Calculated properties

When AgNa2YCl6 in R3 (on the lattice of KNa2YCl6) is calculated with HSE, the calculated band gap is 5.26 eV. When substitutional germanium on the vanadium site in cubic HfO$_{7}$V$_{2}$ in Pa-3, #205 (1 of 8 replaced) is calculated with r²SCAN (remark: doubtful: two programs disagree under PBEsol), the substitution energy is 5.51 eV. When a disordered solid solution of GaSe$_{1-x}$S$_{x}$ (x = 0.75) in P6$_{3}$/mmc, #194 is calculated with r²SCAN+rVV10, the energy of formation is -0.75 eV per atom. When R-3c LaAlO3(10-14), distorted by relaxation, on Fm-3m NiSi2(110) is calculated with r²SCAN+rVV10 (remark: an idealized interface; this method failed its lab check), the inverse interface capacitance with frozen ions is 0.2 m²/F and the added equivalent oxide thickness with frozen ions is 0.1 Å. We ran PBEsol+DMFT at 600 K with a fixed double counting on V2Cr2C3 in Cmcm (double counting: fixed, bands: pbesol, kelvin: 600) and found that its magnetic ions' share of the states at the poorer edge of the gap by DMFT, taken as 0 if there is no gap or a wide band sets it is 0.00 %. When electrons in ZnBe3Te4 in P-43m is calculated with r²SCAN with spin–orbit coupling, the Seebeck coefficient at 300 K (doping 1e+18 per cm³) is -356 μV/K, the Seebeck coefficient at 300 K (doping 1e+19 per cm³) is -179 μV/K, the Seebeck coefficient at 300 K (doping 1e+20 per cm³) is -111 μV/K and the Seebeck coefficient at 300 K (doping 1e+21 per cm³) is -46 μV/K. We ran PBE0 on the neutral gadolinium vacancy in CaGd$_{2}$O$_{4}$ in Fd-3m, #227 (supercell size: 28 atoms) and found that its calculated widest gap near the Fermi level is 4.024 eV, its net spin moment of the cell is 46 μB and its largest spin moment on one atom is 6.931 μB. We ran r²SCAN on Cu$_{2}$O in Imma, #74 and found that its absorption of a small sphere in water (400 to 700 nm) is 9.2 μm²/μm³ and its absorption of a small sphere in water (700 to 1350 nm) is 2.6 μm²/μm³. We ran r²SCAN+rVV10 on C2H7N11 in P-1 and found that its electron density of states mass is 18 m_e, its effective density of conduction states at 300 K is 2e+21 per cm³, its distance to the next conduction band is 0.15 eV, its hole density of states mass is 13 m_e, its effective density of valence states at 300 K is 1.2e+21 per cm³ and its distance to the next valence band is 0.09 eV. We ran r²SCAN on Ag$_{3}$AuSr$_{2}$(001) surface in Cm, #8 (top layer SrAg, then Ag) and found that its work function is 2.73 eV. We ran r²SCAN+rVV10 on Mg$_{3}$SeTe$_{2}$(010) surface in Cc, #9 (top layer Mg, then MgTeSe) and found that its outer atoms move out from slab middle (Mg) is -0.51 Å. We ran r²SCAN+U on Cr$_{2}$O$_{13}$P$_{4}$ in P2$_{1}$/c, #14 (for T = 600 K) and found that its frequency below which heat is carried in 100 nm grains (50%) is 70 cm-1 and its frequency below which heat is carried in 100 nm grains (90%) is 344 cm-1.